DFT results

According to DFT-r2SCAN, La₂MgNi₂ (P4/mbm, no. 127) has an unscreened plasma frequency of 3.3 eV, a root mean square electron velocity on the Fermi surface of 0.37 ×10⁶ m/s, a total density of states at E_F (spin up + spin down) of 0.69 per eV per atom, a dimensionless electron–phonon coupling (EPC) strength λ of 0.64, a transport e-ph coupling strength (λ_tr) of 0.63 and a phonon energy at 50% of the integrated transport EPC strength λ_tr of 9.5 meV.
According to DFT-r2SCAN, SnTe₃O₈ (Ia3̄, no. 206) has an E_hull of 0.0 meV atom⁻¹, a cohesive energy of 4.01 eV/atom, a density of 5.86 g/cm^3 and a formation energy per atom including spin-orbit coupling of -1.260 eV/atom. In experiments on it, the density is 6.04 g/cm³ (cubic, calculated from lattice parameter, X-ray density) and the formation enthalpy is -1613.7 kJ/mol (cubic, 296 K, Knudsen effusion mass spectrometry).